{"compound": "Ca2Mn3O8", "space_group": "C2/m", "method": "r²SCAN+U", "per-atom electron population of the occupied Mn(3d) states": 4.8, "centre of gravity of the occupied Mn 3d states with respect to the top of the valence band [eV]": -3.87, "per-atom electron population of the occupied O(2p) states": 5.0, "centre of gravity of the occupied O 2p states with respect to the top of the valence band [eV]": -2.65}
{"compound": "SrCuP2", "space_group": "Cmcm", "method": "r2SCAN", "per-atom electron population of the occupied Cu(3d) states": 9.7, "band center ε_3d − E_F of occupied Cu states [eV]": -3.59, "per-atom electron population of the occupied P(3p) states": 4.0, "band center ε_3p − E_F of occupied P states [eV]": -3.53}
{"compound": "La3Y5S8", "space_group": "R-3m", "method": "r2SCAN", "per-atom electron population of the occupied La(5d) states": 2.2, "per-atom electron population of the occupied La(4f) states": 0.2, "band center ε_4f − E_F of occupied La states [eV]": -2.46, "per-atom electron population of the occupied Y(4d) states": 2.1, "per-atom electron population of the occupied S(3p) states": 4.6, "band center ε_3p − E_F of occupied S states [eV]": -5.20}
{"compound": "SrMgCu2Si2", "space_group": "P-3m1", "method": "r2SCAN", "per-atom electron population of the occupied Cu(3d) states": 9.7, "band center ε_3d − E_F of occupied Cu states [eV]": -3.62, "per-atom electron population of the occupied Si(3p) states": 3.8, "band center ε_3p − E_F of occupied Si states [eV]": -2.75}
{"compound": "Cu2InCrO4", "space_group": "P-3m1", "method": "r²SCAN+U", "per-atom electron population of the occupied Cr(3d) states": 4.1, "centre of gravity of the occupied Cr 3d states with respect to the top of the valence band [eV]": -2.96, "per-atom electron population of the occupied O(2p) states": 5.0, "centre of gravity of the occupied O 2p states with respect to the top of the valence band [eV]": -4.64}
{"compound": "V4GeC2As", "space_group": "P-6m2", "method": "r2SCAN", "per-atom electron population of the occupied V(3d) states": 3.9, "band center ε_3d − E_F of occupied V states [eV]": -2.91, "per-atom electron population of the occupied Ge(4s) states": 1.5, "band center ε_4s − E_F of occupied Ge states [eV]": -9.11, "per-atom electron population of the occupied Ge(4p) states": 2.9, "band center ε_4p − E_F of occupied Ge states [eV]": -3.72}
{"compound": "cavoite (CaV3O7)", "method": "r²SCAN+U", "per-atom electron population of the occupied V(3d) states": 3.0, "centre of gravity of the occupied V 3d states with respect to the top of the valence band [eV]": -3.48, "per-atom electron population of the occupied O(2p) states": 4.9, "centre of gravity of the occupied O 2p states with respect to the top of the valence band [eV]": -3.97}
{"compound": "Ti3O3N2", "space_group": "Cm", "method": "r2SCAN", "per-atom electron population of the occupied Ti(3d) states": 2.0, "centre of gravity of the occupied Ti 3d states with respect to the top of the valence band [eV]": -3.35, "per-atom electron population of the occupied O(2p) states": 4.9, "centre of gravity of the occupied O 2p states with respect to the top of the valence band [eV]": -3.46, "per-atom electron population of the occupied N(2p) states": 4.1, "centre of gravity of the occupied N 2p states with respect to the top of the valence band [eV]": -2.09}
{"compound": "In6GeBr8", "space_group": "R-3", "method": "r²SCAN+rVV10", "per-atom electron population of the occupied In(5s) states": 1.9, "centre of gravity of the occupied In 5s states with respect to the top of the valence band [eV]": -2.53, "per-atom electron population of the occupied In(5p) states": 0.9, "per-atom electron population of the occupied Ge(4s) states": 1.9, "centre of gravity of the occupied Ge 4s states with respect to the top of the valence band [eV]": -6.40, "per-atom electron population of the occupied Ge(4p) states": 1.7}
{"compound": "CsTl2CdF5", "space_group": "Immm", "method": "r2SCAN", "per-atom electron population of the occupied Cd(4d) states": 9.9, "centre of gravity of the occupied Cd 4d states with respect to the top of the valence band [eV]": -5.80, "per-atom electron population of the occupied F(2p) states": 5.7, "centre of gravity of the occupied F 2p states with respect to the top of the valence band [eV]": -2.40}
{"compound": "La4SiPBr2", "space_group": "P2/m", "method": "r²SCAN+rVV10", "per-atom electron population of the occupied P(3p) states": 3.7, "band center ε_3p − E_F of occupied P states [eV]": -2.91, "per-atom electron population of the occupied Br(4p) states": 5.2, "band center ε_4p − E_F of occupied Br states [eV]": -6.24}
{"compound": "Sc2Cr4Ge3C3", "space_group": "C2/c", "method": "r2SCAN", "per-atom electron population of the occupied Sc(3d) states": 1.9, "per-atom electron population of the occupied Cr(3d) states": 5.0, "band center ε_3d − E_F of occupied Cr states [eV]": -2.59, "per-atom electron population of the occupied Ge(4s) states": 1.4, "band center ε_4s − E_F of occupied Ge states [eV]": -8.99, "per-atom electron population of the occupied Ge(4p) states": 2.9}